Calculated properties

KMgBS3 (space group P213) was studied in r2SCAN meta-GGA, where its percentage of the positive CTE contribution offset by negative-Grüneisen modes at room temperature (r2SCAN) equals 0.0 %.
Co2BaGe2O7 (space group Cmcm) was studied in r2SCAN meta-GGA, where its percentage of the positive CTE contribution offset by negative-Grüneisen modes at room temperature (r2SCAN) equals 141 % and its lowest axial thermal expansivity at room temperature from DFT with the r2SCAN functional equals -30.2 ×10⁻⁶ K⁻¹.